First-principles data

[PET-OMat-S (machine-learned potential)] tetragonal Cd1 S1 Sn1 Te1 (space group I-4m2, No. 119): unit cell volume = 431.5 Å³, number of atoms in the cell = 16
[DFT (PBEsol)] trigonal Au5Ag4Sb (gold silver antimonide) (space group P3m1, No. 156): unit cell volume = 198.2 Å³, number of atoms in the cell = 10
[r2SCAN meta-GGA] cubic Y6Mg23Se (yttrium magnesium selenide) (space group Fm-3m, No. 225): unit cell volume (120 atoms) = 2904 Å³, volume per atom = 24.20 Å³
[DFT (PBE)] Sb2AlGaN4 (space group Pm): unit cell volume = 240.5 Å³, number of formula units Z = 2, volume per atom = 15.03 Å³
[DFT (PBEsol)] half-Heusler MnNiSb (space group F-43m, No. 216): unit cell volume = 203.0 Å³, number of formula units Z = 4
[PET-OMAD-S (machine-learned potential)] ScAuGe (space group F-43m): unit cell volume = 238.0 Å³, number of formula units Z = 4, volume per atom = 19.83 Å³
[N12] orthorhombic intermetallic Ca2PdZn2 (space group Immm, No. 71): unit cell volume = 216.6 Å³, number of atoms in the cell = 10
[MS2] MgGeAs2 (space group I-42d): unit cell volume = 394.7 Å³, number of formula units Z = 4
[HSE06 hybrid DFT] CaSnS3 (space group Cmcm): unit cell volume (Z = 4) = 431.5 Å³
[GFN1-xTB (tight binding)] rhombohedral Ge4 Si3 (space group R3m, No. 160): unit cell volume (hexagonal axes, Z = 6) = 976.4 Å³
[DFT (PBEsol)] tetragonal intermetallic Mg4In3Cd (space group P4/mmm, No. 123): unit cell volume (8 atoms) = 176.1 Å³
[Tersoff (force field)] rhombohedral Ge5 Si9 (space group R3m, No. 160): unit cell volume (hexagonal axes, Z = 3) = 878.2 Å³, volume per atom = 20.91 Å³
[sX-LDA] trigonal As2 B2 Ga1 Sb1 (space group P3m1, No. 156): unit cell volume (Z = 1) = 104.3 Å³
[r2SCAN+rVV10] tetragonal Pb2 S1 Se1 (space group P4mm, No. 99): unit cell volume = 111.0 Å³, number of formula units Z = 1
[r2SCAN+rVV10] orthorhombic intermetallic Ir5Pt (space group Cmmm, No. 65): unit cell volume = 171.0 Å³, number of atoms in the cell = 12, volume per atom = 14.25 Å³
[DFT-LDA] trigonal C2 Hf1 N1 Ti2 (space group P3m1, No. 156): unit cell volume (Z = 1) = 61.68 Å³
[MACE-MPA-0 (machine-learned potential)] rhombohedral PdAgN2 (palladium silver nitride) (space group R-3m, No. 166): unit cell volume (hexagonal axes) = 158.1 Å³, number of formula units Z = 3
[r2SCAN meta-GGA] trigonal intermetallic La3SmNi4 (space group P3m1, No. 156): unit cell volume = 203.9 Å³, number of formula units Z = 1
[r2SCAN meta-GGA] orthorhombic O1 S1 Si1 (space group I212121, No. 24): unit cell volume (Z = 4) = 221.5 Å³
[SevenNet-l3i5 (machine-learned potential)] monoclinic intermetallic Co3Cu8 (space group C2/m, No. 12): unit cell volume (Z = 2) = 254.5 Å³
[DFT (PBEsol)] beta-Ga2O3 (space group C2/m, No. 12): unit cell volume = 211.2 Å³, number of formula units Z = 4, volume per atom = 10.56 Å³
[r2SCAN meta-GGA] orthorhombic CsInZnSe2 (cesium indium zinc selenide) (space group Cmme, No. 67): unit cell volume = 680.1 Å³, number of atoms in the cell = 20, volume per atom = 34.01 Å³
[DFT (PBEsol)] monoclinic Al2ZnSnN4 (aluminum zinc tin nitride) (space group Pm, No. 6): unit cell volume = 95.35 Å³, number of formula units Z = 1
[PET-OMat-S (machine-learned potential)] rhombohedral intermetallic Sc4RuZnGa2 (space group R-3m, No. 166): unit cell volume (hexagonal axes) = 436.7 Å³, number of atoms in the cell = 24